Formula	Symmetry	Theory	Result
HfWC2	Pmm2	PET-MAD-S 1.6 (machine-learned potential)	unit-cell volume (4 atoms) 46.54 Å³; volume per atom 11.63 Å³
Hf3CN2	P6322	PBEsol	cell volume (12 atoms) 139.7 Å³; volume per atom 11.64 Å³
alpha-diniobium carbide	Pnma	LDA	unit cell volume (12 atoms) 162.5 Å³
(H3O)Cd(HCl)BrClF	C2/m	r²SCAN+rVV10	unit cell volume (Z = 4) 635.2 Å³
Hg2AsI	R3m	PBE	unit cell volume (hexagonal axes) 440.4 Å³; number of formula units Z 3
RbPuSnBr6	P312	r²SCAN+U	unit cell volume 370.3 Å³; number of atoms in the cell 9
TiGe3O8	Immm	rigid-ion Morse (force field)	volume of the conventional unit cell 231.9 Å³; number of formula units Z 2; volume per atom 9.663 Å³
Fr2VCl5F	I4mm	r²SCAN+U+rVV10	cell volume 533.7 Å³; number of atoms in the cell 18
Mg3Ag5	C222	LDA	conventional cell volume 266.2 Å³; number of formula units Z 2
NbNi2Si3	Cm	HSE06	unit cell volume 167.1 Å³; number of formula units Z 2
MgTc(BO3)2	R-3	r²SCANh	unit cell volume (hexagonal axes) 277.8 Å³; number of formula units Z 3
RbCuC2	P4/mmm	HSE06	volume of the unit cell 102.6 Å³; number of atoms in the cell 4
Ni4GeAs3	P63/mmc	r²SCAN+rVV10	unit cell volume 220.8 Å³; number of atoms in the cell 16
C12Cl8N4S2	C2/m	rVV10	unit cell volume 853.8 Å³; number of atoms in the cell 52
BaAuP	P63/mmc	r²SCAN+rVV10	volume of the unit cell 152.1 Å³; number of formula units Z 2; volume per atom 25.35 Å³
ZrNi2Cd3	P6/mmm	PET-OMat-S (machine-learned potential)	unit cell volume 109.2 Å³; number of formula units Z 1; volume per atom 18.20 Å³